At the r²SCAN+rVV10 level, intermetallic Cs₄ZnBi₂ (C222₁) shows a principal component of the electric field gradient at the zinc site of -13.5 ×10²¹ V/m², a Zn quadrupolar asymmetry parameter ηQ of 0.00, a magnitude of the Zn quadrupole coupling constant of 39.7 MHz, a position of the highest-frequency peak in the zinc NQR spectrum of 11.9 MHz, a principal component of the electric field gradient at the bismuth site of 28.4 ×10²¹ V/m² and a Bi quadrupolar asymmetry parameter ηQ of 0.51.

At the r²SCAN+U level, Ni(VO)₂(PO₄)₂·4H₂O (I4/m) (at T = 300 K) shows a phonon thermal conductivity for a grain size of 100 nm of 3.7 W/m·K and a constant-volume heat capacity of 2.41 MJ/(m³ K).

According to r2SCAN, barium rhodium palladium germanide (Ba₂RhPdGe) (P4/nmm) (remark: metallic, and in good metals electrons carry most of the heat) has a bulk-to-shear modulus ratio of 2.50, a longitudinal speed of sound of 3.15 km/s, a transverse acoustic velocity of 1.61 km/s, an average sound velocity of 1.80 km/s, a θ_Debye of 174 K and a κL,min of 0.37 W/m·K.

At the rVV10 level, CdI2-type germanium diiodide ((0001)-plane biaxial strain: +1.5%, cell clamped out of plane) (remark: without LO-TO splitting) shows a highest optical phonon frequency at Γ of 156 1/cm.

According to Hartree-Fock, lead antimonate (C2/m) has a softest optical mode frequency at q = 0 (negative if unstable) of 36.64 1/cm.

At the r²SCAN+rVV10 level, the (001) surface of Rb2SrB3CN2 (P1) shows a surface energy γ of 0.16 J/m2.

At the r2SCAN level, ZnAl4 (I4/m) shows a resistivity × MFP, worst axis of 6.41 ×10⁻¹⁶ Ω m².

According to r²SCAN with spin–orbit coupling, p-type carriers in strontium lanthanum aluminate (I4mm) has a thermoelectric power at 300 K and a carrier density of 1e+18 cm⁻³ of 705 μV/K, a thermoelectric power at 300 K and a carrier density of 1e+19 cm⁻³ of 507 μV/K, a thermoelectric power at 300 K and a carrier density of 1e+20 cm⁻³ of 314 μV/K and a thermoelectric power at 300 K and a carrier density of 1e+21 cm⁻³ of 141 μV/K.

According to HSE06, ordered Mg₀.₂Zn₀.₈S₀.₂Te₀.₈ (I4̄) has a theoretical bandgap of 2.43 eV.

At the HISS level, lanthanum aluminum silicide (LaAl₂Si₂) (P3̄m1) (remark: without LO-TO splitting) shows a highest optical phonon frequency at Γ of 387 1/cm.

According to r²SCAN with spin–orbit coupling, lanthanum palladium phosphide (LaPdP) (P6₃/mmc) (remark: The undoped crystal's own electrons and holes change the coefficient by 10 μV/K or more up to 10²⁰ per cm³ at 300 K, up to 10²¹ at 600 K and up to 10²¹ at 900 K, and the second set's often at heavier doping and lower temperature too. Those values, of which some even have their sign reversed, hang on the overlap, and on giving electrons and holes the same relaxation time. r2SCAN can close a real gap. HSE06 gives these bands no gap) has a S_undoped(300 K) of -4 μV/K.

At the r2SCAN level, K2LaPuO4 (P2/m) shows an electron effective mass for density of states calculations of 4.1 m0, an electron effective density of states (Nc) at 300 K of 2.1e+20 cm^-3, a separation between the lowest conduction band and the next one of the same spin of 0.25 eV, a hole effective mass mh* of 25 m0, a density of states effective mass of holes of 13 m0 and an effective density of states in the valence band at 300 K of 1.2e+21 cm^-3.